Al1 O4 Pt1 (space group Cmmm, #65) by SevenNet-l3i5 (machine-learned potential) -> cell volume V (Z = 2) 124.0 Å³